Computed values

In2Ga2N3As(11-20) surface [P3m1, #156], film thickness 8.9 Å by DFT-r2SCAN → surface energy 0.74 J/m^2
TlSc3(BO3)4 [R32, #155], at T = 600 K by DFT-r2SCAN → κ_ph 2.1 W/(m K), lattice thermal conductivity κ_pure of isotopically pure material 2.1 W/(m K), lattice thermal conductivity at a crystallite size of 100 nm 2.0 W/(m K), phonon thermal diffusivity 0.65 mm²/s, heat capacity at constant volume (C_v) 3.26 MJ/(m³ K), heat-capacity-weighted anharmonic linewidth (% of frequency) 5.2
TbNi4As2 [P4_2/mnm, #136] by DFT-r2SCAN → abs(C_Q) for As 54.2 MHz, highest-frequency As NQR line 29.8 MHz
NiPd4Zn3 [P4/mmm, #123] by DFT-r2SCAN → ε_2 at 3 eV excluding the intraband (Drude) term 10, ε_2 at 5 eV excluding the intraband (Drude) term 6.1
HgGeSe [P2_1/m, #11] by r²SCAN+rVV10 → formation energy -0.10 eV per atom
AlB12C6N10 [Amm2, #38] by DFT-HSE06 → theoretical bandgap 0.00 eV
BaAl(PO4)2 [P-3m1, #164] by DFT-r2SCAN → 11 component of the elastic stiffness tensor in Voigt notation 208 GPa, 12 component of the elastic stiffness tensor in Voigt notation 89.9 GPa, 13 component of the elastic stiffness tensor in Voigt notation 42.2 GPa, 33 component of the elastic stiffness tensor in Voigt notation 85.4 GPa, 44 component of the elastic stiffness tensor in Voigt notation 35.8 GPa, 14 component of the elastic stiffness tensor in Voigt notation 3.5 GPa
WO2(SeO3) [Cc] by DFT-r2SCAN → tungsten 5d occupation number per atom 3.1, centroid of the occupied W 5d PDOS (E_VBM = 0) -4.25 eV, selenium 4p occupation number per atom 2.0, centroid of the occupied Se 4p PDOS (E_VBM = 0) -4.80 eV, oxygen 2p occupation number per atom 4.8, centroid of the occupied O 2p PDOS (E_VBM = 0) -2.65 eV